r²SCAN gives BeSiSr (Imma) a volume of the unit cell of 262.9 Å³, a number of formula units Z of 4 and a volume per atom of 21.91 Å³.
HSE gives K3SbTe3 (R3m) a volume of the unit cell (hexagonal axes) of 853.7 Å³ and a number of atoms in the cell of 21.
PET-MAD-S 1.6 (machine-learned potential) gives BeMgPo2 (P-4m2) a cell volume V of 122.5 Å³, a number of atoms in the cell of 4 and a volume per atom of 30.62 Å³.
r²SCAN predicts that Ga2Ge2InLu3Ni (Amm2) has a unit cell volume (18 atoms) of 343.0 Å³ and a volume per atom of 19.05 Å³.
r²SCAN predicts that ScTi4Co3Pd12 (P4mm) has a conventional cell volume of 286.2 Å³ and a number of formula units Z of 1.
r²SCAN predicts that As2NiTa (Pnma) has a unit cell volume of 245.8 Å³, a number of formula units Z of 4 and a volume per atom of 15.36 Å³.
revTPSS predicts that CsCl-type PtSc has a volume of the conventional unit cell of 34.92 Å³ and a number of atoms in the cell of 2.
r²SCAN gives LaInGa (Imma) a cell volume of 322.6 Å³ and a number of formula units Z of 4.
HSEsol gives BaBr3Li (Cmcm) a cell volume V (20 atoms) of 558.8 Å³.
r²SCAN predicts that N7Sc7Ta2 (P4/nmm) has a conventional cell volume (32 atoms) of 394.6 Å³.
r²SCAN predicts that IrSc3Se3 (Pm-3m) has a conventional cell volume of 155.6 Å³, a number of formula units Z of 1 and a volume per atom of 22.23 Å³.
r2SCAN+rVV10 gives Ba10Br4IN5 (R-3m) a cell volume (hexagonal axes) of 1757 Å³, a number of formula units Z of 3 and a volume per atom of 29.28 Å³.
r²SCAN gives Ga4S3Se2Te (Cm) a unit cell volume of 543.0 Å³ and a number of formula units Z of 2.
r²SCAN predicts that K2Mo2O7 (P-1) has a cell volume V (Z = 2) of 351.8 Å³.
r²SCAN predicts that PbHgP2Se6 (Pc) has a unit cell volume (Z = 2) of 530.0 Å³.
r2SCAN+rVV10 predicts that Cr2InAs3 (Cmc21) has a cell volume V (24 atoms) of 448.8 Å³.
r2SCAN+U predicts that LiO6Sn2V (P21/c) has a unit-cell volume of 485.6 Å³ and a number of atoms in the cell of 40.
r2SCAN+D3(BJ) predicts that WSeTe (P-6m2) has a unit-cell volume (6 atoms) of 137.2 Å³ and a volume per atom of 22.88 Å³.
GGA-PBEsol predicts that MoNb3Ru (Cmcm) has a volume of the conventional unit cell of 323.9 Å³, a number of formula units Z of 4 and a volume per atom of 16.20 Å³.
r2SCAN+rVV10 predicts that CsTl4Sb2 (Cmmm) has a cell volume (14 atoms) of 487.5 Å³.
PET-OMAD-S (machine-learned potential) gives stannite Cu2GeSe4Zn a volume of the unit cell (16 atoms) of 342.0 Å³ and a volume per atom of 21.38 Å³.
r²SCAN predicts that O5ScTi2 (Cmcm) has a unit cell volume (32 atoms) of 385.9 Å³.
GGA-PBEsol predicts that PtIn2 (Fm-3m) has a cell volume of 262.6 Å³ and a number of atoms in the cell of 12.
GGA-PBEsol gives H2Mn (Fm-3m) a unit cell volume (12 atoms) of 68.62 Å³.